1. Zn$_{4}$MnSe$_{4}$S (#44): r²SCAN vibrational Helmholtz free energy at 50 K 30 meV/atom, vibrational Helmholtz free energy at 100 K 25 meV/atom, vibrational Helmholtz free energy at 200 K 5 meV/atom, vibrational Helmholtz free energy at 298 K -27 meV/atom, vibrational Helmholtz free energy at 600 K -166 meV/atom, vibrational Helmholtz free energy at 1000 K -410 meV/atom
2. Na2SO4 (Cmcm): r²SCAN vibrational Helmholtz free energy at 50 K 80 meV/atom, vibrational Helmholtz free energy at 100 K 78 meV/atom, vibrational Helmholtz free energy at 200 K 66 meV/atom, vibrational Helmholtz free energy at 298 K 47 meV/atom, vibrational Helmholtz free energy at 600 K -44 meV/atom, vibrational Helmholtz free energy at 1000 K -217 meV/atom
3. TiTa2C3 (Immm): r²SCAN vibrational Helmholtz free energy at 50 K 74 meV/atom, vibrational Helmholtz free energy at 100 K 72 meV/atom, vibrational Helmholtz free energy at 200 K 64 meV/atom, vibrational Helmholtz free energy at 298 K 48 meV/atom, vibrational Helmholtz free energy at 600 K -32 meV/atom, vibrational Helmholtz free energy at 1000 K -194 meV/atom
4. Ca2YBiO6 (R3): r²SCAN vibrational Helmholtz free energy at 50 K 57 meV/atom, vibrational Helmholtz free energy at 100 K 56 meV/atom, vibrational Helmholtz free energy at 200 K 46 meV/atom, vibrational Helmholtz free energy at 298 K 28 meV/atom, vibrational Helmholtz free energy at 600 K -64 meV/atom, vibrational Helmholtz free energy at 1000 K -244 meV/atom
5. CaBiGaB$_{2}$O$_{7}$ (#35): r²SCAN vibrational Helmholtz free energy at 50 K 87 meV/atom, vibrational Helmholtz free energy at 100 K 85 meV/atom, vibrational Helmholtz free energy at 200 K 78 meV/atom, vibrational Helmholtz free energy at 298 K 64 meV/atom, vibrational Helmholtz free energy at 600 K -11 meV/atom, vibrational Helmholtz free energy at 1000 K -162 meV/atom
6. CaCuAs2O7 (P21/c): r²SCAN vibrational Helmholtz free energy at 50 K 72 meV/atom, vibrational Helmholtz free energy at 100 K 71 meV/atom, vibrational Helmholtz free energy at 200 K 61 meV/atom, vibrational Helmholtz free energy at 298 K 44 meV/atom, vibrational Helmholtz free energy at 600 K -42 meV/atom, vibrational Helmholtz free energy at 1000 K -211 meV/atom
7. AuSn (#62): r²SCAN vibrational Helmholtz free energy at 50 K 13 meV/atom, vibrational Helmholtz free energy at 100 K 3 meV/atom, vibrational Helmholtz free energy at 200 K -32 meV/atom, vibrational Helmholtz free energy at 298 K -80 meV/atom, vibrational Helmholtz free energy at 600 K -270 meV/atom, vibrational Helmholtz free energy at 1000 K -583 meV/atom
8. Cu$_{3}$Mg(OH)$_{6}$Cl$_{2}$ (#164): r2SCAN+rVV10 vibrational Helmholtz free energy at 50 K 145 meV/atom, vibrational Helmholtz free energy at 100 K 143 meV/atom, vibrational Helmholtz free energy at 200 K 135 meV/atom, vibrational Helmholtz free energy at 298 K 122 meV/atom, vibrational Helmholtz free energy at 600 K 50 meV/atom, vibrational Helmholtz free energy at 1000 K -92 meV/atom
9. Ba$_{3}$Hf$_{2}$MoO$_{9}$ (#12): r2SCAN+U vibrational Helmholtz free energy at 50 K 54 meV/atom, vibrational Helmholtz free energy at 100 K 51 meV/atom, vibrational Helmholtz free energy at 200 K 39 meV/atom, vibrational Helmholtz free energy at 298 K 18 meV/atom, vibrational Helmholtz free energy at 600 K -86 meV/atom, vibrational Helmholtz free energy at 1000 K -280 meV/atom
10. Cu2InAlTe4 (I-42m): r2SCAN+rVV10 vibrational Helmholtz free energy at 50 K 25 meV/atom, vibrational Helmholtz free energy at 100 K 18 meV/atom, vibrational Helmholtz free energy at 200 K -7 meV/atom, vibrational Helmholtz free energy at 298 K -43 meV/atom, vibrational Helmholtz free energy at 600 K -198 meV/atom, vibrational Helmholtz free energy at 1000 K -462 meV/atom
11. Ga$_{4}$TiO$_{8}$ (#12): r²SCAN vibrational Helmholtz free energy at 50 K 73 meV/atom, vibrational Helmholtz free energy at 100 K 72 meV/atom, vibrational Helmholtz free energy at 200 K 65 meV/atom, vibrational Helmholtz free energy at 298 K 51 meV/atom, vibrational Helmholtz free energy at 600 K -27 meV/atom, vibrational Helmholtz free energy at 1000 K -185 meV/atom
12. Zr2FePdSb2 (I-42d): r²SCAN vibrational Helmholtz free energy at 50 K 31 meV/atom, vibrational Helmholtz free energy at 100 K 28 meV/atom, vibrational Helmholtz free energy at 200 K 11 meV/atom, vibrational Helmholtz free energy at 298 K -18 meV/atom, vibrational Helmholtz free energy at 600 K -147 meV/atom, vibrational Helmholtz free energy at 1000 K -379 meV/atom
13. LiUO$_{2}$(BO$_{3}$) (#14): r²SCAN vibrational Helmholtz free energy at 50 K 84 meV/atom, vibrational Helmholtz free energy at 100 K 82 meV/atom, vibrational Helmholtz free energy at 200 K 74 meV/atom, vibrational Helmholtz free energy at 298 K 58 meV/atom, vibrational Helmholtz free energy at 600 K -23 meV/atom, vibrational Helmholtz free energy at 1000 K -183 meV/atom
14. GeSi64 (P-43m): r²SCAN vibrational Helmholtz free energy at 50 K 60 meV/atom, vibrational Helmholtz free energy at 100 K 59 meV/atom, vibrational Helmholtz free energy at 200 K 50 meV/atom, vibrational Helmholtz free energy at 298 K 33 meV/atom, vibrational Helmholtz free energy at 600 K -55 meV/atom, vibrational Helmholtz free energy at 1000 K -229 meV/atom
15. Hf$_{3}$Nb$_{2}$Ga$_{3}$ (#193): r²SCAN vibrational Helmholtz free energy at 50 K 29 meV/atom, vibrational Helmholtz free energy at 100 K 25 meV/atom, vibrational Helmholtz free energy at 200 K 6 meV/atom, vibrational Helmholtz free energy at 298 K -25 meV/atom, vibrational Helmholtz free energy at 600 K -161 meV/atom, vibrational Helmholtz free energy at 1000 K -402 meV/atom
16. TaW$_{3}$ (#71): r²SCAN vibrational Helmholtz free energy at 50 K 30 meV/atom, vibrational Helmholtz free energy at 100 K 27 meV/atom, vibrational Helmholtz free energy at 200 K 9 meV/atom, vibrational Helmholtz free energy at 298 K -19 meV/atom, vibrational Helmholtz free energy at 600 K -150 meV/atom, vibrational Helmholtz free energy at 1000 K -384 meV/atom
17. sodium aurate (NaAuO$_{2}$) (#63): r²SCAN vibrational Helmholtz free energy at 50 K 55 meV/atom, vibrational Helmholtz free energy at 100 K 52 meV/atom, vibrational Helmholtz free energy at 200 K 37 meV/atom, vibrational Helmholtz free energy at 298 K 15 meV/atom, vibrational Helmholtz free energy at 600 K -93 meV/atom, vibrational Helmholtz free energy at 1000 K -291 meV/atom
18. SrMnGe (#129): r2SCAN+rVV10 vibrational Helmholtz free energy at 50 K 25 meV/atom, vibrational Helmholtz free energy at 100 K 21 meV/atom, vibrational Helmholtz free energy at 200 K 0.0 meV/atom, vibrational Helmholtz free energy at 298 K -33 meV/atom, vibrational Helmholtz free energy at 600 K -178 meV/atom, vibrational Helmholtz free energy at 1000 K -430 meV/atom
19. Ba$_{3}$YRhO$_{6}$ (#167): r²SCAN vibrational Helmholtz free energy at 50 K 50 meV/atom, vibrational Helmholtz free energy at 100 K 47 meV/atom, vibrational Helmholtz free energy at 200 K 35 meV/atom, vibrational Helmholtz free energy at 298 K 13 meV/atom, vibrational Helmholtz free energy at 600 K -93 meV/atom, vibrational Helmholtz free energy at 1000 K -290 meV/atom
20. YSb$_{3}$O$_{9}$ (#11): r²SCAN vibrational Helmholtz free energy at 50 K 73 meV/atom, vibrational Helmholtz free energy at 100 K 72 meV/atom, vibrational Helmholtz free energy at 200 K 65 meV/atom, vibrational Helmholtz free energy at 298 K 50 meV/atom, vibrational Helmholtz free energy at 600 K -28 meV/atom, vibrational Helmholtz free energy at 1000 K -186 meV/atom
21. Sr$_{2}$Pt$_{3}$O$_{8}$ (#166): r²SCAN vibrational Helmholtz free energy at 50 K 67 meV/atom, vibrational Helmholtz free energy at 100 K 66 meV/atom, vibrational Helmholtz free energy at 200 K 56 meV/atom, vibrational Helmholtz free energy at 298 K 40 meV/atom, vibrational Helmholtz free energy at 600 K -46 meV/atom, vibrational Helmholtz free energy at 1000 K -215 meV/atom
22. CeTi$_{2}$O$_{6}$ (#15): r²SCAN vibrational Helmholtz free energy at 50 K 66 meV/atom, vibrational Helmholtz free energy at 100 K 65 meV/atom, vibrational Helmholtz free energy at 200 K 56 meV/atom, vibrational Helmholtz free energy at 298 K 40 meV/atom, vibrational Helmholtz free energy at 600 K -44 meV/atom, vibrational Helmholtz free energy at 1000 K -212 meV/atom
23. Mn3FeO8 (P63mc): r2SCAN+U vibrational Helmholtz free energy at 50 K 79 meV/atom, vibrational Helmholtz free energy at 100 K 79 meV/atom, vibrational Helmholtz free energy at 200 K 74 meV/atom, vibrational Helmholtz free energy at 298 K 63 meV/atom, vibrational Helmholtz free energy at 600 K -5 meV/atom, vibrational Helmholtz free energy at 1000 K -148 meV/atom
24. Ba2InOsO6 (Fm-3m): r²SCAN vibrational Helmholtz free energy at 50 K 53 meV/atom, vibrational Helmholtz free energy at 100 K 51 meV/atom, vibrational Helmholtz free energy at 200 K 38 meV/atom, vibrational Helmholtz free energy at 298 K 16 meV/atom, vibrational Helmholtz free energy at 600 K -89 meV/atom, vibrational Helmholtz free energy at 1000 K -285 meV/atom
25. MgGa$_{2}$Te$_{2}$Se$_{2}$ (#1): r2SCAN+rVV10 vibrational Helmholtz free energy at 50 K 27 meV/atom, vibrational Helmholtz free energy at 100 K 22 meV/atom, vibrational Helmholtz free energy at 200 K -1 meV/atom, vibrational Helmholtz free energy at 298 K -35 meV/atom, vibrational Helmholtz free energy at 600 K -182 meV/atom, vibrational Helmholtz free energy at 1000 K -437 meV/atom
26. CaLaBiFeO$_{6}$ (#7): r2SCAN+U vibrational Helmholtz free energy at 50 K 50 meV/atom, vibrational Helmholtz free energy at 100 K 48 meV/atom, vibrational Helmholtz free energy at 200 K 35 meV/atom, vibrational Helmholtz free energy at 298 K 15 meV/atom, vibrational Helmholtz free energy at 600 K -89 meV/atom, vibrational Helmholtz free energy at 1000 K -284 meV/atom
27. Rb$_{2}$NaPaTe$_{4}$ (#10): r2SCAN+rVV10 vibrational Helmholtz free energy at 50 K 15 meV/atom, vibrational Helmholtz free energy at 100 K 6 meV/atom, vibrational Helmholtz free energy at 200 K -26 meV/atom, vibrational Helmholtz free energy at 298 K -71 meV/atom, vibrational Helmholtz free energy at 600 K -252 meV/atom, vibrational Helmholtz free energy at 1000 K -552 meV/atom
28. Na$_{2}$MoO$_{3}$(SeO$_{3}$) (#198): r²SCAN vibrational Helmholtz free energy at 50 K 65 meV/atom, vibrational Helmholtz free energy at 100 K 63 meV/atom, vibrational Helmholtz free energy at 200 K 51 meV/atom, vibrational Helmholtz free energy at 298 K 32 meV/atom, vibrational Helmholtz free energy at 600 K -64 meV/atom, vibrational Helmholtz free energy at 1000 K -246 meV/atom
29. Tl$_{5}$Hg$_{2}$I$_{4}$Br$_{5}$ (#140): r2SCAN+rVV10 vibrational Helmholtz free energy at 50 K 8 meV/atom, vibrational Helmholtz free energy at 100 K -5 meV/atom, vibrational Helmholtz free energy at 200 K -49 meV/atom, vibrational Helmholtz free energy at 298 K -104 meV/atom, vibrational Helmholtz free energy at 600 K -318 meV/atom, vibrational Helmholtz free energy at 1000 K -662 meV/atom
30. FrK2Au3Bi2 (R-3m): r2SCAN+rVV10 vibrational Helmholtz free energy at 50 K 10 meV/atom, vibrational Helmholtz free energy at 100 K -2 meV/atom, vibrational Helmholtz free energy at 200 K -43 meV/atom, vibrational Helmholtz free energy at 298 K -96 meV/atom, vibrational Helmholtz free energy at 600 K -302 meV/atom, vibrational Helmholtz free energy at 1000 K -635 meV/atom
31. Co$_{4}$Ga$_{3}$Al (#123): r²SCAN vibrational Helmholtz free energy at 50 K 40 meV/atom, vibrational Helmholtz free energy at 100 K 38 meV/atom, vibrational Helmholtz free energy at 200 K 26 meV/atom, vibrational Helmholtz free energy at 298 K 3 meV/atom, vibrational Helmholtz free energy at 600 K -108 meV/atom, vibrational Helmholtz free energy at 1000 K -314 meV/atom
32. NiSn(BO3)2 (R-3): r2SCAN+U vibrational Helmholtz free energy at 50 K 102 meV/atom, vibrational Helmholtz free energy at 100 K 101 meV/atom, vibrational Helmholtz free energy at 200 K 96 meV/atom, vibrational Helmholtz free energy at 298 K 85 meV/atom, vibrational Helmholtz free energy at 600 K 21 meV/atom, vibrational Helmholtz free energy at 1000 K -113 meV/atom